Simulation summary

hexagonal diamond Si / DFT-PBEsol / cell volume V (4 atoms) 80.02 Å³
Na4EuSi2Te6 [C2/m] / DFT-PBE / cell volume V (26 atoms) 831.0 Å³
Ba2CaSeO6 [Fm-3m] / PBE0 / cell volume V (40 atoms) 547.6 Å³
Cd2Al4S7O [R3m] / MACE-MPA-0 (machine-learned potential) / cell volume V (hexagonal axes, Z = 3) 776.5 Å³
Cd6SeS2Te3 [P31m] / DFT (r2SCAN) / cell volume V (Z = 1) 368.5 Å³
Ag2SbInSe4 [Ama2] / MACE-MPA-0 (machine-learned potential) / cell volume V 975.2 Å³ / number of atoms in the cell 32
KCN [P1] / DFT (r2SCAN) / cell volume V (Z = 4) 265.4 Å³
ZrTiO4 [I-4m2] / PBEsol+U / cell volume V (12 atoms) 153.9 Å³ / volume per atom 12.83 Å³
V3Cr2B12 [P6/mmm] / DFT (r2SCAN) / cell volume V 134.0 Å³ / number of formula units Z 1 / volume per atom 7.880 Å³
Co3Ag [P-6m2] / EAM (force field) / cell volume V 51.14 Å³ / number of formula units Z 1 / volume per atom 12.78 Å³
MgZnSi [P-62m] / r²SCAN-L / cell volume V (9 atoms) 149.6 Å³
SbAl3BAs5 [R3m] / PET-OMat-S (machine-learned potential) / cell volume V (hexagonal axes) 699.5 Å³ / number of formula units Z 3
MgNiSi2 [Cmcm] / DFT (r2SCAN) / cell volume V (Z = 4) 221.3 Å³
Ti3WSSe7 [Pm] / r²SCAN+rVV10 / cell volume V (Z = 1) 258.8 Å³
NaAuSe [Cmcm] / DFT (LDA) (remark: doubtful: it relaxed to a cell whose proportions differ from the given one's by over 8%) / cell volume V (Z = 4) 272.0 Å³
LaHg2Zn [Fm-3m] / PET-MAD-S 1.6 (machine-learned potential) / cell volume V 375.6 Å³ / number of formula units Z 4